Computed values

Within HSE06, rhombohedral InTi2AlSb4 (R3m) (remark: another spin order may be lower) is found to have a total spin moment per formula unit of 2.09 μB. cubic NiGaGe (F-43m) was studied in r2SCAN, where its total spin moment per formula unit equals 0.00 μB. AcAgBi2 (P4/nmm) was studied in r²SCAN+rVV10, where its total spin moment per formula unit equals 0.00 μB. hexagonal Pr4Ru3Rh12Hg9B8 (P6mm) was studied in r2SCAN (remark: 4f moments left out), where its total spin moment per formula unit equals 0.00 μB. triclinic Mn3(PO4)2 (P-1) was studied in r²SCAN+U, where its total spin moment per formula unit equals 0.00 μB. monoclinic GdNiO2 (P2_1/m) was studied in r2SCAN (remark: the magnetic order is undecided), where its total spin moment per formula unit equals 6.0 μB. Within r²SCAN+D4, orthorhombic BaYb2CuO5 (Pnma) is found to have a total spin moment per formula unit of 1.00 μB. monoclinic KAsSeS (Cm) was studied in rev-vdW-DF2, where its total spin moment per formula unit equals 0.00 μB. tetragonal CsRbCdSnTe4 (P-42c) was studied in r²SCAN+rVV10, where its total spin moment per formula unit equals 0.00 μB. Within r2SCAN, pyrite-type NiS2 (Pa-3) is found to have a total spin moment per formula unit of 0.00 μB. tetragonal Fe5Co4Ni (P4/mmm) was studied in PBE (remark: another spin order may be lower), where its total spin moment per formula unit equals 21.46 μB. hexagonal Mn4AlC2As (P-6m2) was studied in HSE06 (remark: another spin order may be lower), where its total spin moment per formula unit equals 10.18 μB. Within r²SCAN+U+rVV10, tetragonal Rb2MnBrCl5 (I4mm) is found to have a total spin moment per formula unit of 0.00 μB. tetragonal Ni3Zn (I4/mmm) was studied in r2SCAN, where its total spin moment per formula unit equals 1.19 μB. monoclinic PbTi4Ge6MoF32 (Pm) was studied in r²SCAN+U+rVV10 (remark: the magnetic order is undecided), where its total spin moment per formula unit equals 4.00 μB. Within r2SCAN, rhombohedral Sm2(O2)3 (R-3c) (remark: 4f moments left out) is found to have a total spin moment per formula unit of 0.00 μB. Hg2NiWO6 (R3) was studied in r²SCAN+U, where its total spin moment per formula unit equals 1.0 μB. monoclinic Ba2YF8 (C2/m) was studied in r2SCAN, where its total spin moment per formula unit equals 1.00 μB. Within r2SCAN, SrNiIrSb2 (P4/nmm) is found to have a total spin moment per formula unit of 0.00 μB. Ti5Si3 (P63/mcm) was studied in revTPSS, where its total spin moment per formula unit equals 0.00 μB. Bi3In3Se8 (R-3m) was studied in r²SCAN+rVV10, where its total spin moment per formula unit equals 0.00 μB. Within HSE06, monoclinic Ba2TiOF6 (Cc) is found to have a total spin moment per formula unit of 0.00 μB. Within r²SCAN+rVV10, CuAuI2 (Ibam) is found to have a total spin moment per formula unit of 0.00 μB. Within r2SCAN, hexagonal Hf2BeAl3 (P6_3/mmc) is found to have a total spin moment per formula unit of 0.00 μB.